According to DFT-PBE, Br3 Li5 Se1 in P3m1, #156 has a unit cell volume of 210.5 Å³, a number of formula units Z of 1 and a volume per atom of 23.39 Å³. At the DFT-r2SCAN level, dilithium oxide in Pnma, #62 shows a unit-cell volume of 91.02 Å³ and a number of atoms in the cell of 12. According to DFT (LDA), Li7 O6 Ta1 in R3, #146 has a unit cell volume (hexagonal axes) of 374.6 Å³ and a number of atoms in the cell of 42. According to DFT-PBEsol, Cl6 Sn1 Zn1 in R-3, #148 has a volume of the unit cell (hexagonal axes, 24 atoms) of 545.5 Å³.